Calculated properties

- rhombohedral Na3VO3S in #161: r2SCAN+rVV10 cell volume (hexagonal axes) 748.8 Å³, number of formula units Z 6
- orthorhombic RhIn2 in #70: r2SCAN volume of the conventional unit cell (48 atoms) 953.3 Å³
- rhombohedral Cu3TaS3Te in #160: r2SCAN unit cell volume (hexagonal axes, Z = 3) 528.8 Å³, volume per atom 22.03 Å³
- rhombohedral Hf2ZnGa3 in #166: PET-MAD-S 1.6 (machine-learned potential) unit cell volume (hexagonal axes) 295.2 Å³, number of atoms in the cell 18
- CdHgS2 in P-4m2: AM05 unit cell volume 99.94 Å³, number of atoms in the cell 4
- Co9Ge in P21/m: r2SCAN unit cell volume (20 atoms) 219.4 Å³
- cubic GdB6 in #221: vdW-DF3-opt2 unit-cell volume 68.81 Å³, number of formula units Z 1
- tetragonal Li2Ag6Al in #136: r2SCAN unit-cell volume 291.2 Å³, number of formula units Z 2, volume per atom 16.18 Å³
- tetragonal Cd3Zn2S5 in #119: MS-PBEl unit cell volume 469.8 Å³, number of atoms in the cell 20
- trigonal ZrSi5CGe5 in #156: PBEsol volume of the unit cell (12 atoms) 237.3 Å³, volume per atom 19.78 Å³
- triclinic LiHg2Br5 in #1: r2SCAN+rVV10 unit-cell volume 232.7 Å³, number of atoms in the cell 8
- hexagonal Zr2ReTc3 in #194: r2SCAN cell volume V 205.1 Å³, number of formula units Z 2
- trigonal TiMo2Si2C5 in #156: r2SCAN+SOC conventional cell volume (10 atoms) 118.1 Å³
- triclinic SnMoO5 in #2: r2SCAN+rVV10 unit cell volume (Z = 2) 163.8 Å³, volume per atom 11.70 Å³
- monoclinic MgZn2Se2Te in #8: r2SCAN conventional cell volume 311.7 Å³, number of atoms in the cell 12, volume per atom 25.97 Å³
- monoclinic IrV2O7 in #5: r2SCAN+rVV10 cell volume V (160 atoms) 1971 Å³, volume per atom 12.32 Å³
- Ga7As6Sb in R3m: PBEsol unit cell volume (hexagonal axes, Z = 3) 987.0 Å³, volume per atom 23.50 Å³
- tetragonal Eu3MgPt4 in #123: PBEsol cell volume 161.4 Å³, number of atoms in the cell 8, volume per atom 20.17 Å³
- triclinic RbKGe2I6 in #1: r2SCAN conventional cell volume (20 atoms) 844.4 Å³
- trigonal Fe2Ga in #164: r2SCAN unit cell volume 37.14 Å³, number of atoms in the cell 3
- monoclinic NbSe2Br2 in #12: optB86b-vdW volume of the unit cell 512.6 Å³, number of formula units Z 4, volume per atom 25.63 Å³
- cubic Li3Pb in #225: r2SCAN volume of the conventional unit cell 298.7 Å³, number of atoms in the cell 16
- trigonal Sr2Te7O16 in #143: HSE06 unit cell volume 469.2 Å³, number of atoms in the cell 25
- cubic Be4IrAl in #216: PBEsol unit cell volume (24 atoms) 225.0 Å³